We ran DFT-r2SCAN on CrRu2Zn (space group P4/mmm) and found that its interband imaginary permittivity ε″ at 3 eV is 27 and its interband imaginary permittivity ε″ at 5 eV is 7.9. We ran DFT-r2SCAN on Sm3Rh2 (space group R-3) and found that its interband imaginary permittivity ε″ at 3 eV is 17 and its interband imaginary permittivity ε″ at 5 eV is 5.5. When Lu3PtAl3Si2 (space group P-62m) is calculated with DFT-r2SCAN, the interband imaginary permittivity ε″ at 0.5 eV is 35, the interband imaginary permittivity ε″ at 0.75 eV is 12, the interband imaginary permittivity ε″ at 1 eV is 13, the interband imaginary permittivity ε″ at 1.25 eV is 16, the interband imaginary permittivity ε″ at 1.5 eV is 19 and the interband imaginary permittivity ε″ at 2 eV is 23. We ran DFT-r2SCAN on LaAg2Al (space group P6_3/mmc) and found that its interband imaginary permittivity ε″ at 0.5 eV is 68, its interband imaginary permittivity ε″ at 0.75 eV is 32, its interband imaginary permittivity ε″ at 1 eV is 14, its interband imaginary permittivity ε″ at 1.25 eV is 16, its interband imaginary permittivity ε″ at 1.5 eV is 18 and its interband imaginary permittivity ε″ at 2 eV is 15. We ran DFT-r2SCAN on SrMgCu (space group P-62m) and found that its interband imaginary permittivity ε″ at 0.5 eV is 93, its interband imaginary permittivity ε″ at 0.75 eV is 47, its interband imaginary permittivity ε″ at 1 eV is 28, its interband imaginary permittivity ε″ at 1.25 eV is 20, its interband imaginary permittivity ε″ at 1.5 eV is 17 and its interband imaginary permittivity ε″ at 2 eV is 8.2. When Y6PtAs2Te3 (space group C2/m) is calculated with r²SCAN+rVV10, the interband imaginary permittivity ε″ at 0.5 eV is 38, the interband imaginary permittivity ε″ at 0.75 eV is 20, the interband imaginary permittivity ε″ at 1 eV is 12, the interband imaginary permittivity ε″ at 1.25 eV is 7.7, the interband imaginary permittivity ε″ at 1.5 eV is 4.8 and the interband imaginary permittivity ε″ at 2 eV is 4.4. We ran r²SCAN+rVV10 on AuIn2Te (space group Pmn2_1) and found that its interband imaginary permittivity ε″ at 3 eV is 13 and its interband imaginary permittivity ε″ at 5 eV is 5.3. We ran r²SCAN+rVV10 on KYbSe2 (space group R-3m) and found that its interband imaginary permittivity ε″ at 0.5 eV is 2.5, its interband imaginary permittivity ε″ at 0.75 eV is 5.0, its interband imaginary permittivity ε″ at 1 eV is 2.7, its interband imaginary permittivity ε″ at 1.25 eV is 1.1, its interband imaginary permittivity ε″ at 1.5 eV is 3.0 and its interband imaginary permittivity ε″ at 2 eV is 0.47. When VNi9In2 (space group P4/mmm) is calculated with DFT-r2SCAN, the interband imaginary permittivity ε″ at 0.5 eV is 59, the interband imaginary permittivity ε″ at 0.75 eV is 72, the interband imaginary permittivity ε″ at 1 eV is 81, the interband imaginary permittivity ε″ at 1.25 eV is 72, the interband imaginary permittivity ε″ at 1.5 eV is 48 and the interband imaginary permittivity ε″ at 2 eV is 26. We ran DFT-r2SCAN on GaHf4S8 (space group F-43m) and found that its interband imaginary permittivity ε″ at 0.5 eV is 30, its interband imaginary permittivity ε″ at 0.75 eV is 18, its interband imaginary permittivity ε″ at 1 eV is 6.9, its interband imaginary permittivity ε″ at 1.25 eV is 4.5, its interband imaginary permittivity ε″ at 1.5 eV is 1.7 and its interband imaginary permittivity ε″ at 2 eV is 1.4. We ran DFT-r2SCAN on Co2MoGa (space group P4/mmm) and found that its interband imaginary permittivity ε″ at 0.5 eV is 37, its interband imaginary permittivity ε″ at 0.75 eV is 45, its interband imaginary permittivity ε″ at 1 eV is 42, its interband imaginary permittivity ε″ at 1.25 eV is 39, its interband imaginary permittivity ε″ at 1.5 eV is 28 and its interband imaginary permittivity ε″ at 2 eV is 21. When BaGa4 (space group I4/mmm) is calculated with DFT-r2SCAN, the interband imaginary permittivity ε″ at 0.5 eV is 48, the interband imaginary permittivity ε″ at 0.75 eV is 36, the interband imaginary permittivity ε″ at 1 eV is 22, the interband imaginary permittivity ε″ at 1.25 eV is 23, the interband imaginary permittivity ε″ at 1.5 eV is 25 and the interband imaginary permittivity ε″ at 2 eV is 25. When Ta3Te2 (space group I4/mmm) is calculated with r²SCAN+rVV10, the interband imaginary permittivity ε″ at 0.5 eV is 21, the interband imaginary permittivity ε″ at 0.75 eV is 18, the interband imaginary permittivity ε″ at 1 eV is 18, the interband imaginary permittivity ε″ at 1.25 eV is 21, the interband imaginary permittivity ε″ at 1.5 eV is 20 and the interband imaginary permittivity ε″ at 2 eV is 16. We ran DFT-r2SCAN on Sc3Ni2In3 (space group P-62m) and found that its interband imaginary permittivity ε″ at 3 eV is 12 and its interband imaginary permittivity ε″ at 5 eV is 7.4. When Sr2CaPd4Zn3 (space group P-4m2) is calculated with DFT-r2SCAN, the interband imaginary permittivity ε″ at 3 eV is 7.7 and the interband imaginary permittivity ε″ at 5 eV is 3.9. When La6Zn5In (space group Cmmm) is calculated with DFT-r2SCAN, the interband imaginary permittivity ε″ at 3 eV is 8.5 and the interband imaginary permittivity ε″ at 5 eV is 6.3.